| formula | space group | functional | energy separation to the next conduction band [eV] | hole eff. mass [m0] | hole density-of-states effective mass [m0] | effective DOS Nv (T = 300 K) [cm^-3] |
|---|---|---|---|---|---|---|
| Li2NdDyO2Se2 | P4mm | DFT-r2SCAN | 0.24 | 0.76 | 3.8 | 1.9e+20 |